PET-OMat-S (machine-learned potential) run on KAlSe2 (space group C2/c) finished: enthalpy of formation = -1.15 eV per atom